Calculated properties

Within r2SCAN+rVV10, RbLu2ScO5 (R3m) is found to have a unit cell volume (hexagonal axes) of 375.6 Å³ and a number of formula units Z of 3.

orthorhombic Ba2P (No. 58) was studied in WC, where its unit cell volume equals 261.5 Å³ and its number of formula units Z equals 2.

Within r2SCAN+rVV10, CuSe (P-3m1) is found to have a unit cell volume (Z = 4) of 158.6 Å³ and a volume per atom of 19.83 Å³.

Within DFT (r2SCAN), tetragonal La5CS4 (No. 87) is found to have a unit cell volume of 496.7 Å³ and a number of atoms in the cell of 20.

Within PET-OMat-S+D3(BJ) (machine-learned potential), tetragonal MgHfNi2Bi2 (No. 122) is found to have a unit cell volume of 468.5 Å³, a number of atoms in the cell of 24 and a volume per atom of 19.52 Å³.

Within DFT (r2SCAN), monoclinic Ca8PdPt2 (No. 8) is found to have a unit cell volume (Z = 2) of 664.2 Å³ and a volume per atom of 30.19 Å³.

In5AlP5Sb (Pmm2) was studied in DFT (r2SCAN), where its unit cell volume equals 313.6 Å³ and its number of formula units Z equals 1.

Within PET-OMAD-S (machine-learned potential), CV2 (P-3m1) is found to have a unit cell volume of 31.67 Å³ and a number of atoms in the cell of 3.

Within DFT (r2SCAN), Gd5Si3 (P63/mcm) is found to have a unit cell volume of 409.4 Å³, a number of atoms in the cell of 16 and a volume per atom of 25.59 Å³.

Within DFT (PBEsol), Sn5GeN8 (R-3m) is found to have a unit cell volume (hexagonal axes) of 529.5 Å³ and a number of atoms in the cell of 42.

Within DFT (r2SCAN), orthorhombic Ag(AsF6)F (No. 74) is found to have a unit cell volume of 552.2 Å³ and a number of atoms in the cell of 36.

Within r2SCAN+rVV10, rhombohedral Zn3Al2Te6 (No. 146) is found to have a unit cell volume (hexagonal axes) of 982.7 Å³ and a number of formula units Z of 3.

Within rev-vdW-DF2, CaC2-type yttrium dicarbide is found to have a unit cell volume (Z = 2) of 82.44 Å³.

Within rVV10, trigonal PtOS (No. 156) is found to have a unit cell volume (3 atoms) of 44.44 Å³.

monoclinic Al2B2PAs3 (No. 8) was studied in HISS, where its unit cell volume (Z = 2) equals 275.4 Å³ and its volume per atom equals 17.21 Å³.

Within PET-OMat-S (machine-learned potential), hexagonal Ge3Hf3N8 (No. 174) is found to have a unit cell volume of 209.0 Å³, a number of atoms in the cell of 14 and a volume per atom of 14.93 Å³.

cubic Hf3NbC4 (No. 221) was studied in DFT (r2SCAN), where its unit cell volume equals 97.12 Å³ and its number of formula units Z equals 1.

rhombohedral FeCoPdNi (No. 160) was studied in EAM (force field), where its unit cell volume (hexagonal axes, 12 atoms) equals 147.6 Å³.

rhombohedral thorium nitride iodide (No. 166) was studied in HSE06+D3, where its unit cell volume (hexagonal axes) equals 450.7 Å³ and its number of atoms in the cell equals 18.

monoclinic CrB2O4 (No. 14) was studied in r2SCAN+U, where its unit cell volume (Z = 2) equals 137.8 Å³ and its volume per atom equals 9.840 Å³.

Within DFT (r2SCAN), Ce2TaMoN6 (P21/c) is found to have a unit cell volume of 247.2 Å³ and a number of formula units Z of 2.

Within MS-PBEl, tetragonal TaNb2Mn3 (No. 123) is found to have a unit cell volume of 84.49 Å³, a number of atoms in the cell of 6 and a volume per atom of 14.08 Å³.

Within DFT (r2SCAN), tetragonal CrCoNi2 (No. 123) is found to have a unit cell volume (4 atoms) of 43.64 Å³.

Within DFT (r2SCAN), Nb2Mo2Se5S (Pm) is found to have a unit cell volume (10 atoms) of 197.2 Å³ and a volume per atom of 19.72 Å³.